DFT results

Q: What does HSE06 with r²SCAN's spin-orbit shift give for the HfS2/TeO2 vdW heterojunction?
A: The calculated band gap E_g of TeO2 is 3.67 eV and the calculated band gap E_g of HfS2 is 2.01 eV.

Task: estimate the HSE06 with r²SCAN's spin-orbit shift result for WSTe on MoSe2.
Answer: calculated band gap E_g of MoSe2 1.79 eV and calculated band gap E_g of WSTe 1.65 eV